First-principles data

BAl3N2As2 [Cm]; MACE-MPA-0 (machine-learned potential); unit cell volume (Z = 2): 230.5 Å³; volume per atom: 14.41 Å³
GeTa2O6 [C2/c]; r2SCAN+rVV10; unit cell volume: 447.8 Å³; number of atoms in the cell: 36
Ba1 Be2 Cd1 Cl8 [R-3]; r2SCAN; unit cell volume (hexagonal axes, Z = 3): 824.0 Å³
As2 Ga5 P3 [I-4m2]; PBEsol; unit cell volume: 421.7 Å³; number of formula units Z: 2; volume per atom: 21.08 Å³
H3 Nd1 O9 S2 [P2$_{1}$/c]; r2SCAN+rVV10; unit cell volume (Z = 4): 636.0 Å³
Ge2 Mg1 Pt1 [Cmcm]; r2SCAN; unit cell volume (Z = 4): 279.7 Å³
YLa2O4Cl [P4/mmm]; r2SCAN; unit cell volume (Z = 1): 145.6 Å³; volume per atom: 18.20 Å³
Nb1 Ni1 Si4 [R-3m]; PBEsol; unit cell volume (hexagonal axes, 18 atoms): 263.4 Å³